ScGa7N8 (Cm) | r2SCAN | maximum polar-mode LO frequency ω_LO 740 cm⁻¹
SrAl2(PO4)2F2 (P212121) | r2SCAN | index of refraction for a-polarized light 1.578 | n_b 1.605 | refractive index for light polarized along the c axis 1.607